Simulation summary

With r²SCAN+rVV10 and r²SCAN, we obtain for Hf₂Se₃S [P3̄m1, no. 164] a Frohlich constant for electrons of 1.26, an electron polaron stabilization energy of 33 meV, a m*_pol (electron) of 0.71 m_e and a ⟨ħω_LO⟩ of 26 meV.
With DFT (r2SCAN), we obtain for La₂YInO₆ [P2₁/c, no. 14] a Frohlich constant for electrons of 2.36, an electron polaron stabilization energy of 144 meV, a m*_pol (electron) of 0.96 m_e, a hole Fröhlich parameter α_h of 3.52, a hole polaron stabilization energy of 218 meV and a m_pol (holes) of 2.9 m_e.
With r²SCAN+rVV10 and r²SCAN, we obtain for Ag₃NbSe₄ [P4̄3m, no. 215] a Frohlich constant for electrons of 0.312, an electron polaron stabilization energy of 7.6 meV, a m*_pol (electron) of 1.3 m_e, a hole Fröhlich parameter α_h of 0.239, a hole polaron stabilization energy of 5.8 meV and a m_pol (holes) of 0.73 m_e.
Calculations on Ti₃TeO₈ [P1, no. 1] with DFT (r2SCAN) yield a Frohlich constant for electrons of 4.77, an electron polaron stabilization energy of 434 meV, a hole Fröhlich parameter α_h of 5.41 and a ⟨ħω_LO⟩ of 85 meV.
With DFT (r2SCAN), we obtain for NaPrO₂ [I4₁/amd, no. 141] a Frohlich constant for electrons of 2.15, an electron polaron stabilization energy of 130 meV, a m*_pol (electron) of 0.63 m_e, a hole Fröhlich parameter α_h of 5.16 and a ⟨ħω_LO⟩ of 58 meV.
Calculations on K4Ru(NO2)6 [R-3] with DFT (r2SCAN) yield a Frohlich constant for electrons of 11.1, a hole Fröhlich parameter α_h of 24.0 and a ⟨ħω_LO⟩ of 28 meV.
Calculations on HgCdS₂ [I4̄2d, no. 122] with r²SCAN+rVV10 and r²SCAN yield a Frohlich constant for electrons of 0.450, an electron polaron stabilization energy of 12 meV, a m*_pol (electron) of 0.084 m_e, a hole Fröhlich parameter α_h of 1.30, a hole polaron stabilization energy of 34 meV and a m_pol (holes) of 1.1 m_e.
With DFT (r2SCAN), we obtain for LaNbO₄ [Cmc2₁, no. 36] a Frohlich constant for electrons of 4.14, an electron polaron stabilization energy of 285 meV and a ⟨ħω_LO⟩ of 66 meV.
Calculations on In₂BP₃O₁₂ [P6₃/m, no. 176] with DFT (r2SCAN) yield a Frohlich constant for electrons of 2.33, an electron polaron stabilization energy of 164 meV, a m*_pol (electron) of 0.90 m_e, a hole Fröhlich parameter α_h of 7.53 and a ⟨ħω_LO⟩ of 68 meV.
With DFT (r2SCAN), we obtain for Sr₄CaAu₂O₈ [I4/mmm, no. 139] a Frohlich constant for electrons of 2.90, an electron polaron stabilization energy of 121 meV, a m*_pol (electron) of 1.3 m_e, a hole Fröhlich parameter α_h of 4.46, a hole polaron stabilization energy of 192 meV and a m_pol (holes) of 5.3 m_e.
With r²SCAN+rVV10 and r²SCAN, we obtain for La3AlTe6 [Cmc21] a Frohlich constant for electrons of 1.19, an electron polaron stabilization energy of 25 meV, a m*_pol (electron) of 0.81 m_e, a hole Fröhlich parameter α_h of 1.07, a hole polaron stabilization energy of 23 meV and a m_pol (holes) of 0.64 m_e.
Calculations on LaCu₃Te₃ [R3̄, no. 148] with r²SCAN+rVV10 and r²SCAN yield a Frohlich constant for electrons of 0.605, an electron polaron stabilization energy of 11 meV, a m*_pol (electron) of 0.59 m_e, a hole Fröhlich parameter α_h of 0.497, a hole polaron stabilization energy of 8.7 meV and a m_pol (holes) of 0.44 m_e.
Calculations on HgSnS [P3m1, no. 156] with r²SCAN+rVV10 and r²SCAN yield a Frohlich constant for electrons of 0.274, an electron polaron stabilization energy of 8.1 meV, a m*_pol (electron) of 0.27 m_e, a hole Fröhlich parameter α_h of 0.529 and a hole polaron stabilization energy of 16 meV.
Calculations on Th₂N₂Se [P3̄m1, no. 164] with DFT (r2SCAN) yield a Frohlich constant for electrons of 1.11, an electron polaron stabilization energy of 61 meV, a m*_pol (electron) of 0.72 m_e, a hole Fröhlich parameter α_h of 1.59, a hole polaron stabilization energy of 86 meV and a ⟨ħω_LO⟩ of 54 meV.
With DFT (r2SCAN), we obtain for RbY₂CuS₄ [Cmcm, no. 63] a Frohlich constant for electrons of 1.76, an electron polaron stabilization energy of 63 meV, a m*_pol (electron) of 1.0 m_e, a hole Fröhlich parameter α_h of 2.01, a hole polaron stabilization energy of 72 meV and a m_pol (holes) of 1.4 m_e.
With r²SCAN+rVV10 and r²SCAN, we obtain for Rb2Te2 [P-62m] a Frohlich constant for electrons of 2.17, an electron polaron stabilization energy of 29 meV, a m*_pol (electron) of 0.58 m_e, a hole Fröhlich parameter α_h of 3.49, a hole polaron stabilization energy of 46 meV and a m_pol (holes) of 3.2 m_e.
With DFT (r2SCAN), we obtain for Ca₃GaN₃ [P6₃/m, no. 176] a Frohlich constant for electrons of 0.781, an electron polaron stabilization energy of 48 meV, a m*_pol (electron) of 0.30 m_e and a ⟨ħω_LO⟩ of 61 meV.
With DFT (r2SCAN), we obtain for scheelite-type YVO₄ [I4₁/a, no. 88] a Frohlich constant for electrons of 4.41, an electron polaron stabilization energy of 316 meV, a hole Fröhlich parameter α_h of 3.97, a hole polaron stabilization energy of 283 meV and a m_pol (holes) of 9.5 m_e.
Calculations on Na2ZnS2 [Ibam] with DFT (r2SCAN) yield a Frohlich constant for electrons of 1.69, an electron polaron stabilization energy of 55 meV, a m*_pol (electron) of 0.37 m_e, a hole Fröhlich parameter α_h of 3.95 and a hole polaron stabilization energy of 134 meV.
With DFT (r2SCAN), we obtain for Zn₄P₆N₁₂Te [I4̄3m, no. 217] a Frohlich constant for electrons of 1.51, an electron polaron stabilization energy of 130 meV, a m*_pol (electron) of 1.5 m_e and a ⟨ħω_LO⟩ of 84 meV.
With DFT (r2SCAN), we obtain for Sr2HfSnO6 [P21/c] a Frohlich constant for electrons of 1.92, an electron polaron stabilization energy of 128 meV, a m*_pol (electron) of 0.58 m_e and a ⟨ħω_LO⟩ of 65 meV.